First-principles data

crystal; symmetry; theory; result
FeB; Cmcm; DFT-r2SCAN; "Δa/a (%) per 1% ΔV/V 0.37; percent change in lattice parameter b per 1% change in volume 0.32; Δc/c0 in percent at a ΔV/V0 of 1% 0.30"
BaTi2O5; C2; DFT-r2SCAN; "Δa/a (%) per 1% ΔV/V 0.20; percent change in lattice parameter b per 1% change in volume 0.23; Δc/c0 in percent at a ΔV/V0 of 1% 0.55"
NbNiB2; Pnma; DFT-r2SCAN; "Δa/a (%) per 1% ΔV/V 0.35; percent change in lattice parameter b per 1% change in volume 0.31; Δc/c0 in percent at a ΔV/V0 of 1% 0.33"
Mg5In2; Ibam; DFT-r2SCAN; "Δa/a (%) per 1% ΔV/V 0.31; percent change in lattice parameter b per 1% change in volume 0.36; Δc/c0 in percent at a ΔV/V0 of 1% 0.33"
Sb3TeS6; P2_1/m; r²SCAN+rVV10; "Δa/a (%) per 1% ΔV/V 0.01; percent change in lattice parameter b per 1% change in volume 0.12; Δc/c0 in percent at a ΔV/V0 of 1% 0.55"
Hf6ON; R-3; DFT-r2SCAN; "Δa/a (%) per 1% ΔV/V 0.33; Δc/c0 in percent at a ΔV/V0 of 1% 0.33"
Y2Ge3; Immm; DFT-r2SCAN; "Δa/a (%) per 1% ΔV/V 0.33; percent change in lattice parameter b per 1% change in volume 0.42; Δc/c0 in percent at a ΔV/V0 of 1% 0.25"
Zr3AlN; Cmcm; DFT-r2SCAN; "Δa/a (%) per 1% ΔV/V 0.28; percent change in lattice parameter b per 1% change in volume 0.41; Δc/c0 in percent at a ΔV/V0 of 1% 0.31"
ScGa2; Imma; DFT-r2SCAN; "Δa/a (%) per 1% ΔV/V 0.21; percent change in lattice parameter b per 1% change in volume 0.38; Δc/c0 in percent at a ΔV/V0 of 1% 0.41"
Cu3Al; Pmmn; DFT-r2SCAN; "Δa/a (%) per 1% ΔV/V 0.32; percent change in lattice parameter b per 1% change in volume 0.33; Δc/c0 in percent at a ΔV/V0 of 1% 0.35"